Simulation summary

Compound & Space group & Theory & Magnetic moment per atom [Bohr magnetons per atom] \\
\hline
monoclinic Cs3Rb2US6 & C2/m, No. 12 & r²SCAN+rVV10 & 0.1 \\